Calculated properties

F19Ga3Sn5 [No. 108], Sn-119 Mossbauer data by r2SCAN → average isomer shift relative to CaSnO3 or SnO2 4.10 mm/s
Sn3Y [No. 38], Sn-119 Mossbauer data by r2SCAN → average isomer shift relative to CaSnO3 or SnO2 2.40 mm/s